Calculations on cubic platinum gallium silicide PtGaSi in F$\bar{4}$3m with SG4 yield an elastic constant C44 of 28.34 GPa, a Poisson's ratio (Hill average) of 0.428, a longitudinal speed of sound in a polycrystal of 4.307 km/s, a transverse speed of sound in a polycrystal of 1.526 km/s and an elastic Debye temperature of 202.9 K.